When B8N7P (No. 42) is calculated with DFT (LDA), the conventional cell volume is 611.9 Å³ and the number of atoms in the cell is 64.
We ran rev-vdW-DF2 on graphite (carbon) (No. 194) and found that its conventional cell volume (4 atoms) is 34.63 Å³.
When TaS5 (No. 11) is calculated with r²SCAN+rVV10, the conventional cell volume (12 atoms) is 256.8 Å³.
We ran MACE-MPA-0 (machine-learned potential) on C40 niobium disilicide and found that its conventional cell volume is 132.1 Å³ and its number of atoms in the cell is 9.
When barium nickel trioxide (BaNiO3) (No. 186) is calculated with DFT-PBEsol, the conventional cell volume (Z = 2) is 129.5 Å³.
We ran GAM on Si3GeSn2 (P3m1) and found that its conventional cell volume (6 atoms) is 156.2 Å³.
When Y2Pt4InGa (No. 164) is calculated with DFT-PBEsol, the conventional cell volume is 152.2 Å³ and the number of formula units Z is 1.
We ran DFT-PBE on MnCdSn2O6 (No. 146) and found that its conventional cell volume (hexagonal axes) is 389.6 Å³ and its number of formula units Z is 3.
We ran r²SCAN+rVV10 on RbBiSeS (No. 160) and found that its conventional cell volume (hexagonal axes) is 359.4 Å³ and its number of atoms in the cell is 12.
We ran PET-OMAD-S (machine-learned potential) on InGa2AlAs4 (Cm) and found that its conventional cell volume is 385.6 Å³ and its number of formula units Z is 2.
We ran hybrid DFT (HSE06) on CaMn2Ge2 (No. 69) and found that its conventional cell volume is 406.8 Å³, its number of atoms in the cell is 20 and its volume per atom is 20.34 Å³.
We ran hybrid DFT (HSE06) on tricesium hexafluoroscandate (Cs3ScF6) (No. 225) and found that its conventional cell volume is 912.9 Å³ and its number of formula units Z is 4.